First-principles data

CsSrF₃ (R3̄c, no. 167); DFT-r2SCAN; conventional cell volume (hexagonal axes): 643.2 Å³; number of atoms in the cell: 30
TiNbAu (P4/nmm); DFT-PBEsol; conventional cell volume (Z = 2): 100.6 Å³
NbFe₂ (Fd3̄m, no. 227); DFT-r2SCAN; unit cell volume: 327.8 Å³; number of atoms in the cell: 24
2H-CuAlO₂; DFT-PBEsol; unit cell volume (Z = 2): 79.62 Å³
Ba₃ScRuAsO₄ (P4/nmm, no. 129); r2SCAN+rVV10; volume of the unit cell (Z = 2): 391.0 Å³; volume per atom: 19.55 Å³
La₂Zn₂AlGa (Cm, no. 8); DFT-HSE06; unit cell volume: 276.5 Å³; number of atoms in the cell: 12
HgSnBi₂ (Fm3̄m, no. 225); DFT-HSE06; unit cell volume (16 atoms): 452.9 Å³; volume per atom: 28.31 Å³
NiGa₃ (P4₂/mnm, no. 136); SOGGA; volume of the unit cell (16 atoms): 247.3 Å³
CuAg₂ (Fmmm, no. 69); r2SCAN+D3(BJ)+SOC (remark: doubtful: the cells may differ in a second way, such as a distortion that only some of them made, so their differences needn't come from the stated change); conventional cell volume (Z = 4): 179.7 Å³
NaRbTa2S4 (P-3m1); PET-MAD-S 1.6 (machine-learned potential); unit cell volume: 155.1 Å³; number of formula units Z: 1
Li₂MgSnSe₃S (P1, no. 1); B3LYP; unit cell volume: 206.3 Å³; number of atoms in the cell: 8
Y2Ag2HfZrS8 (C2/m); MACE-MPA-0 (machine-learned potential); unit cell volume (28 atoms): 672.0 Å³; volume per atom: 24.00 Å³
CrCoPt₂ (P4/mmm, no. 123); DFT-PBEsol (remark: doubtful); cell volume V: 52.86 Å³; number of formula units Z: 1
LuScCm₂O₆ (P2₁/c, no. 14); DFT-r2SCAN; unit-cell volume (20 atoms): 269.0 Å³; volume per atom: 13.45 Å³
PtNi₄Cu₅ (P4/mmm, no. 123); MACE-MPA-0 (machine-learned potential); cell volume V: 119.2 Å³; number of formula units Z: 1
NiPd₆Al (Cmmm, no. 65); DFT-r2SCAN; volume of the conventional unit cell: 230.1 Å³; number of formula units Z: 2
Ti₂C (P4₂/mnm, no. 136); DFT-r2SCAN; cell volume: 78.84 Å³; number of atoms in the cell: 6
Sc₆NiGa₅ (Cmmm, no. 65); DFT-r2SCAN; unit cell volume (24 atoms): 436.3 Å³
Mo₄Rh (R3̄m, no. 166); DFT-r2SCAN; unit-cell volume (hexagonal axes): 230.2 Å³; number of formula units Z: 3; volume per atom: 15.35 Å³
CoPt₂Cu₂ (R3m, no. 160); EAM (force field); cell volume (hexagonal axes, Z = 3): 188.7 Å³
Tl₂Pb₂Se₃ (C2/m, no. 12); DFT-PBEsol; cell volume V (Z = 2): 415.3 Å³
TaW₃S₅Te₃ (Pm, no. 6); rev-vdW-DF2; cell volume (Z = 1): 252.2 Å³
SOD-MgO; rigid-ion Morse (force field); unit cell volume: 180.1 Å³; number of formula units Z: 6
Sb₃N₅ (Imm2, no. 44); DFT-PBE; unit cell volume: 227.4 Å³; number of formula units Z: 2